Computed values

- orthorhombic Fe₂Ge in Pbcm, orthorhombic: r²SCAN site magnetic moment (max.) 2.79 μ_B, volume magnetization μ0M 1.53 T, Fermi-level spin polarization magnitude 58 %, energy advantage of parallel spin alignment over the best alternative arrangement 26 meV per magnetic atom
- hexagonal V₂GeN in P6₃/mmc, hexagonal: r²SCAN site magnetic moment (max.) 1.00 μ_B, volume magnetization μ0M 0.00 T, Fermi-level spin polarization magnitude 0.00 %, energy advantage of parallel spin alignment over the best alternative arrangement -45 meV per magnetic atom
- triclinic V₃Ca₅O₁₃ in P1̄, triclinic: r2SCAN+U site magnetic moment (max.) 0.87 μ_B, volume magnetization μ0M 0.00 T, energy advantage of parallel spin alignment over the best alternative arrangement -5.6 meV per magnetic atom
- Mn2Co2NiRhSn2 in P-4m2: r²SCAN site magnetic moment (max.) 3.73 μ_B, volume magnetization μ0M 1.14 T, Fermi-level spin polarization magnitude 74 %, energy advantage of parallel spin alignment over the best alternative arrangement 128 meV per magnetic atom
- tetragonal WAl₂O₅ in P4/mmm, tetragonal: r²SCAN site magnetic moment (max.) 1.07 μ_B, volume magnetization μ0M 0.00 T, energy advantage of parallel spin alignment over the best alternative arrangement -2 meV per magnetic atom
- MoI3 in Pmmn: r2SCAN+rVV10 site magnetic moment (max.) 2.03 μ_B, volume magnetization μ0M 0.00 T
- hexagonal VLaGe₃ in P6₃/mmc, hexagonal: r²SCAN site magnetic moment (max.) 1.59 μ_B, volume magnetization μ0M 0.00 T, Fermi-level spin polarization magnitude 0.00 %, energy advantage of parallel spin alignment over the best alternative arrangement -142 meV per magnetic atom
- Ba4Mn4MoO3(PO4)(P2O7)3 in P1: r2SCAN+U site magnetic moment (max.) 4.21 μ_B, volume magnetization μ0M 0.00 T, energy advantage of parallel spin alignment over the best alternative arrangement -15.1 meV per magnetic atom
- Mn2FeOs2Ir in C2/m: r²SCAN site magnetic moment (max.) 3.22 μ_B, volume magnetization μ0M 0.01 T, Fermi-level spin polarization magnitude 10 %, energy advantage of parallel spin alignment over the best alternative arrangement -113 meV per magnetic atom
- Fe5Al4Si in P4/mmm: r²SCAN site magnetic moment (max.) 2.56 μ_B, volume magnetization μ0M 0.26 T, Fermi-level spin polarization magnitude 22 %, energy advantage of parallel spin alignment over the best alternative arrangement -42 meV per magnetic atom
- cubic CdNi₄Gd in F4̄3m, cubic: r²SCAN site magnetic moment (max.) 7.09 μ_B, volume magnetization μ0M 0.85 T, Fermi-level spin polarization magnitude 48 %
- rhombohedral BiCrVTi₅ in R3m, rhombohedral: r²SCAN site magnetic moment (max.) 2.12 μ_B, volume magnetization μ0M 0.09 T, Fermi-level spin polarization magnitude 27 %, energy advantage of parallel spin alignment over the best alternative arrangement -44 meV per magnetic atom